DFT results

- ZnHg₁₅Ag₈GdB₇Se₃₂ (P-4): r2SCAN+rVV10 (remark: the magnetic order is undecided) magnetic moment per formula unit 7.00 μB
- Re₂IrO₆ (P4₂/mnm): DFT-r2SCAN magnetic moment per formula unit 0.00 μB
- LuPbO₂F (P2₁/c): r2SCAN+rVV10 magnetic moment per formula unit 0.00 μB
- FeCu₂PbTe₄ (I-42m): DFT-r2SCAN magnetic moment per formula unit 0.00 μB